First-principles data

Compound; Symmetry; Theory; Result
Y6Mg23Pt; Fm-3m; DFT (r2SCAN); "distance to the convex hull 0.0 meV/atom; cohesion energy 2.50 eV per atom; electronic density of states at the Fermi level N(EF) 0.78 per eV per atom; bare linear specific-heat coefficient γb 55.2 mJ/(mol K²); calculated density 2.91 g/cm3; spin-orbit-corrected formation energy per atom -0.171 eV per atom"
Cs5Au2; C2/c; DFT (r2SCAN); "distance to the convex hull 29 meV/atom; cohesion energy 1.65 eV per atom; electronic density of states at the Fermi level N(EF) 0.61 per eV per atom; bare linear specific-heat coefficient γb 10.15 mJ/(mol K²); calculated density 4.20 g/cm3; spin-orbit-corrected formation energy per atom -0.161 eV per atom"
Hf2TiIn3; Cmmm; DFT (r2SCAN); "distance to the convex hull 0.0 meV/atom; cohesion energy 4.36 eV per atom; electronic density of states at the Fermi level N(EF) 0.51 per eV per atom; bare linear specific-heat coefficient γb 7.26 mJ/(mol K²); calculated density 10.03 g/cm3; spin-orbit-corrected formation energy per atom -0.266 eV per atom"
CaLaPd2Zn2; P-3m1; DFT (r2SCAN); "distance to the convex hull 38 meV/atom; cohesion energy 3.50 eV per atom; electronic density of states at the Fermi level N(EF) 0.74 per eV per atom; bare linear specific-heat coefficient γb 10.50 mJ/(mol K²); calculated density 6.62 g/cm3"